Simulation summary

We ran r²SCAN on V₂MnIr₉ (space group P4/mmm) (remark: not the ground state) and found that its cell volume V (12 atoms) is 166.6 Å³. We ran GGA-PBEsol on CaMg2Sb2 (space group P-3m1) and found that its unit cell volume is 139.3 Å³ and its number of formula units Z is 1. We ran GGA-PBEsol on Sc₃PdO (space group Cmcm) and found that its unit cell volume (20 atoms) is 321.4 Å³. We ran r²SCAN on HfOF₂ (space group R3̄m) and found that its unit-cell volume (hexagonal axes, 144 atoms) is 2282 Å³. We ran r²SCAN on NaFeSe2 (space group Fddd) and found that its volume of the unit cell (Z = 64) is 6717 Å³. When Mg₂Cd₃ZnS₆ (space group P2/m) is calculated with GGA-PBEsol, the cell volume (Z = 1) is 223.2 Å³. When La₂PdGe (space group Amm2) is calculated with PET-MAD-S 1.6 (machine-learned potential), the cell volume is 213.3 Å³ and the number of formula units Z is 2. We ran r²SCAN on CuAlSnSe₄ (space group Imma) and found that its cell volume (Z = 4) is 624.8 Å³.